At the r2SCAN+D4 level, IrPTe in P213 shows a magnetic moment of 0.00 μ_B/atom.

According to r2SCAN+rVV10, CFO<sub>3</sub>Tl<sub>3</sub> in R3m has an E<sub>form</sub> of -1.36 eV per atom.

According to LDA, orthorhombic calcium chloride in Pnnm has a modulus of rigidity (Hill average) of 11.37 GPa, a Young's modulus E in the Hill approximation of 30.57 GPa, a Hill-averaged Poisson ratio of 0.344, a speed of sound (longitudinal, polycrystalline) of 4.476 km s⁻¹ and a v<sub>t</sub> (polycrystal) of 2.184 km s⁻¹.

According to r2SCAN+U, MnO<sub>4</sub>Os in I4<sub>1</sub>md has a computed energy gap of 0.00 eV.

At the r²SCAN level, BrFPd in P3m1 shows a magnetic moment of 0.00 μ_B/atom.

At the r²SCAN level, full-Heusler Co<sub>2</sub>ScSi shows a magnetic moment of 0.00 μ_B/atom.

At the r²SCAN level, GeNb<sub>2</sub>O<sub>6</sub> in Cc shows a density ρ of 5.14 g/cm³, a formation energy ΔE<sub>cp</sub> relative to the most competing phases of 17 meV per atom and a cohesive energy per atom of 6.29 eV per atom.

According to GGA-PBE, CsCl-type ruthenium aluminide (-0.75% biaxial strain in the (111) plane) has a ρλ perpendicular to the c-axis of 5.536 10⁻¹⁶ Ω m², a ρ<sub>0λ</sub> along c of 5.660 10⁻¹⁶ Ω m², a strain energy E<sub>s</sub> of 2.061 meV per atom and an average in-plane stress (tensile positive) of -3.212 GPa.